Computed values

NiCoFe in I4mm, tetragonal | EAM (force field) | volume of the unit cell (Z = 2) 67.22 Å³ | volume per atom 11.20 Å³
BAs (boron arsenide) in P63/mmc, hexagonal | DFT (PBE) | volume of the unit cell (Z = 2) 50.22 Å³
Ta2LiKO6 in Pmm2, orthorhombic | DFT (PBE) | volume of the unit cell (10 atoms) 129.5 Å³
NbOF3 in P212121 | DFT (r2SCAN) | volume of the unit cell 266.0 Å³ | number of atoms in the cell 20